Simulation summary

According to PBEsol, tetragonal WMo₂Ta in P4/mmm, #123 has a lowest zone-center optical phonon frequency (negative if imaginary) of 115.6 1/cm, an average linear CTE at 300 K of 4.757 ppm/K, a linear thermal expansivity normal to the c-axis at 300 K of 4.524 ppm/K, an α_c at 300 K of 5.224 ppm/K, a heat-capacity-weighted average of the mode Grüneisen parameters at 300 K of 1.594 and a Cp (300 K) of 95.16 J/(mol K).

At the PBEsol level, trigonal Te in P3₁21, #152 (external pressure of 1 GPa) shows a lowest zone-center optical phonon frequency (negative if imaginary) of 79.98 1/cm, an average linear CTE at 300 K of 11.65 ppm/K, a linear thermal expansivity normal to the c-axis at 300 K of 15.16 ppm/K, a heat-capacity-weighted average of the mode Grüneisen parameters at 300 K of 1.082, a Cp (300 K) of 24.78 J/(mol K) and a S at 298.15 K of 48.08 J/(mol K). When Te (P3121) at ambient pressure is measured, the linear thermal expansion coefficient is 16.75 10⁻⁶/K (313 K, cast), the Grüneisen parameter is 0.92 (298 K) and the heat capacity is 25.07 J/(mol K) (300 K). When Te (hexagonal, P3121) at ambient pressure is measured, the standard entropy is 11.88 cal/(mol K). When Te (trigonal, P3121) at ambient pressure is measured, the linear thermal expansion coefficient is 27.2 10⁻⁶/K (single crystal, in the basal plane, 293 to 373 K).

According to PBEsol, ScSbSe3 in P21/m has a lowest zone-center optical phonon frequency (negative if imaginary) of 45.85 1/cm, an average linear CTE at 300 K of 4.327 ppm/K, a heat-capacity-weighted average of the mode Grüneisen parameters at 300 K of 0.178, a Cp (300 K) of 119.85 J/(mol K) and a S at 298.15 K of 200.05 J/(mol K).

At the r2SCAN level, MgB2GeO6 in R-3 shows a lowest zone-center optical phonon frequency (negative if imaginary) of 275.4 1/cm, an average linear CTE at 300 K of 6.625 ppm/K, a heat-capacity-weighted average of the mode Grüneisen parameters at 300 K of 1.152, a Cp (300 K) of 148.1 J/(mol K) and a S at 298.15 K of 110.4 J/(mol K).

At the PET-OMAD-S (machine-learned potential) level, tetragonal Ti₂TaAl₅ in I4/mmm, #139 shows a lowest zone-center optical phonon frequency (negative if imaginary) of 132.5 1/cm, an average linear CTE at 300 K of 10.34 ppm/K, a heat-capacity-weighted average of the mode Grüneisen parameters at 300 K of 1.552, a Cp (300 K) of 180.40 J/(mol K) and a S at 298.15 K of 200.24 J/(mol K).

According to r2SCAN, LuRhH6 in R-3m has a lowest zone-center optical phonon frequency (negative if imaginary) of 71.10 1/cm, an average linear CTE at 300 K of 20.72 ppm/K, a linear thermal expansivity normal to the c-axis at 300 K of 41.81 ppm/K, an α_c at 300 K of -21.45 ppm/K, a heat-capacity-weighted average of the mode Grüneisen parameters at 300 K of 2.190 and a Cp (300 K) of 97.36 J/(mol K).

At the PBEsol level, trigonal MgZn₂S₃ in P3m1, #156 shows a lowest zone-center optical phonon frequency (negative if imaginary) of 55.47 1/cm, an average linear CTE at 300 K of 5.634 ppm/K, a heat-capacity-weighted average of the mode Grüneisen parameters at 300 K of 0.654, a Cp (300 K) of 134.16 J/(mol K) and a S at 298.15 K of 170.76 J/(mol K).

At the PET-OMAD-S (machine-learned potential) level, PtIr2 in P-3m1 shows a lowest zone-center optical phonon frequency (negative if imaginary) of 82.31 1/cm, an average linear CTE at 300 K of 7.176 ppm/K, a linear thermal expansivity normal to the c-axis at 300 K of 7.239 ppm/K, an α_c at 300 K of 7.049 ppm/K, a heat-capacity-weighted average of the mode Grüneisen parameters at 300 K of 2.471 and a Cp (300 K) of 73.02 J/(mol K).